According to r2SCAN meta-GGA, Ag7Zn2Sn2 [Cm] has a product of resistivity and electron mean free path along the least favourable axis of 18.4 ×10⁻¹⁶ Ω m².
At the r2SCAN meta-GGA level, dichromium nitride [No. 14] shows a product of resistivity and electron mean free path along the least favourable axis of 172 ×10⁻¹⁶ Ω m².
According to r2SCAN meta-GGA, Y6CuAl2 [No. 136] has a product of resistivity and electron mean free path along the least favourable axis of 46.7 ×10⁻¹⁶ Ω m².
According to r2SCAN meta-GGA, Rh3Pt4 [No. 71] has a product of resistivity and electron mean free path along the least favourable axis of 5.44 ×10⁻¹⁶ Ω m² and a spin polarisation of the current of -8 %.
At the r2SCAN meta-GGA level, Pd3Cu2Ga [No. 65] shows a product of resistivity and electron mean free path along the least favourable axis of 16.7 ×10⁻¹⁶ Ω m².
At the r2SCAN meta-GGA level, Cu3Pd13S7 [No. 160] shows a product of resistivity and electron mean free path along the least favourable axis of 40.5 ×10⁻¹⁶ Ω m².
According to r2SCAN+rVV10, Nb3Te4 [No. 176] has a product of resistivity and electron mean free path along the least favourable axis of 352 ×10⁻¹⁶ Ω m².
At the r2SCAN meta-GGA level, ScRu6Al5 [No. 71] shows a product of resistivity and electron mean free path along the least favourable axis of 9.65 ×10⁻¹⁶ Ω m².
According to r2SCAN meta-GGA, LaNiCuGa5 [No. 44] has a product of resistivity and electron mean free path along the least favourable axis of 18.3 ×10⁻¹⁶ Ω m².
According to r2SCAN meta-GGA, LaMg9Zn3 [No. 12] has a product of resistivity and electron mean free path along the least favourable axis of 26.9 ×10⁻¹⁶ Ω m².
At the r2SCAN meta-GGA level, Y2Co3Ga [P63/mmc] shows a product of resistivity and electron mean free path along the least favourable axis of 49.4 ×10⁻¹⁶ Ω m² and a spin polarisation of the current of 20 %.
According to r2SCAN meta-GGA, Y4GeCBi [No. 63] has a product of resistivity and electron mean free path along the least favourable axis of 31.7 ×10⁻¹⁶ Ω m².
At the r2SCAN meta-GGA level, CaCuZn4 [Pmma] shows a product of resistivity and electron mean free path along the least favourable axis of 22.0 ×10⁻¹⁶ Ω m².
At the r2SCAN meta-GGA level, Mg4RhPt3 [No. 139] shows a product of resistivity and electron mean free path along the least favourable axis of 18.9 ×10⁻¹⁶ Ω m².
At the r2SCAN meta-GGA level, W4Cr9 [No. 166] shows a product of resistivity and electron mean free path along the least favourable axis of 27.5 ×10⁻¹⁶ Ω m².
According to r2SCAN meta-GGA, Y8Ge5As [No. 82] has a product of resistivity and electron mean free path along the least favourable axis of 39.3 ×10⁻¹⁶ Ω m² and a spin polarisation of the current of 39 %.
At the r2SCAN meta-GGA level, CaMg5Pd6 [No. 10] shows a product of resistivity and electron mean free path along the least favourable axis of 15.3 ×10⁻¹⁶ Ω m².
At the r2SCAN meta-GGA level, Ca3Ru2Ge7 [No. 65] shows a product of resistivity and electron mean free path along the least favourable axis of 45.8 ×10⁻¹⁶ Ω m².
At the r2SCAN meta-GGA level, Mg3Pd2Zn7 [R-3m] shows a product of resistivity and electron mean free path along the least favourable axis of 13.4 ×10⁻¹⁶ Ω m².
At the r2SCAN meta-GGA level, Rh3IrAl4 [No. 47] shows a product of resistivity and electron mean free path along the least favourable axis of 21.4 ×10⁻¹⁶ Ω m².
At the r2SCAN meta-GGA level, Mn3Fe3Ge2 [No. 187] shows a product of resistivity and electron mean free path along the least favourable axis of 22.3 ×10⁻¹⁶ Ω m² and a spin polarisation of the current of 34 %.
At the r2SCAN meta-GGA level, Ta5Ga13 [No. 65] shows a product of resistivity and electron mean free path along the least favourable axis of 46.9 ×10⁻¹⁶ Ω m².
At the r2SCAN+U level, MnCr2IrO8 [Cmmm] shows a product of resistivity and electron mean free path along the least favourable axis of 95.6 ×10⁻¹⁶ Ω m² and a spin polarisation of the current of 96 %.
At the r2SCAN meta-GGA level, Sc2Zr2BiAs [I4mm] shows a product of resistivity and electron mean free path along the least favourable axis of 33.5 ×10⁻¹⁶ Ω m².
According to r2SCAN meta-GGA, Mg11Ni4Ga9 [No. 65] has a product of resistivity and electron mean free path along the least favourable axis of 14.6 ×10⁻¹⁶ Ω m².
At the r2SCAN meta-GGA level, MgIr8 [I4/mmm] shows a product of resistivity and electron mean free path along the least favourable axis of 15.6 ×10⁻¹⁶ Ω m².
According to r2SCAN meta-GGA, Ca3AgZn8 [No. 160] has a product of resistivity and electron mean free path along the least favourable axis of 15.3 ×10⁻¹⁶ Ω m².
According to r2SCAN meta-GGA, Sr2MgGeN [No. 123] has a product of resistivity and electron mean free path along the least favourable axis of 69.1 ×10⁻¹⁶ Ω m².
According to r2SCAN meta-GGA, Zr2Cu2Sn [No. 65] has a product of resistivity and electron mean free path along the least favourable axis of 17.4 ×10⁻¹⁶ Ω m².
According to r2SCAN meta-GGA, MgAg5Zn2Ga [Cmc21] has a product of resistivity and electron mean free path along the least favourable axis of 15.1 ×10⁻¹⁶ Ω m².
According to r2SCAN meta-GGA, CuAg2 [P4/nmm] has a product of resistivity and electron mean free path along the least favourable axis of 9.25 ×10⁻¹⁶ Ω m².
At the r2SCAN meta-GGA level, Ti2RhGe2 [C2/m] shows a product of resistivity and electron mean free path along the least favourable axis of 20.2 ×10⁻¹⁶ Ω m².